Calculated properties

formula & space group & method & remark & C11 [GPa] & C12 [GPa] & C13 [GPa] & C33 [GPa] & C44 [GPa] \\
\hline
hexagonal WTaCu$_2$ & No. 187 & PET-OMAD-S (machine-learned potential) & doubtful: the cell is unstable against strain in DFT & 237.2 & 277.8 & 123.2 & 334.0 & 58.63 \\